DFT results

PBEsol gives tetragonal InN (P42/mnm) a unit cell volume (8 atoms) of 129.8 Å³. PBEsol predicts that Ni3PtN (Pm-3m) has a unit cell volume (5 atoms) of 52.60 Å³.